Simulation summary

1. InRuSn₂ (space group Cmcm, No. 63): r²SCAN Ru 4d PDOS per atom integrated over occupied states 7.6, occupied Ru 4d band center relative to the Fermi level -2.20 eV, In 5s PDOS per atom integrated over occupied states 1.3, occupied In 5s band center relative to the Fermi level -5.17 eV, In 5p PDOS per atom integrated over occupied states 1.7, occupied In 5p band center relative to the Fermi level -4.10 eV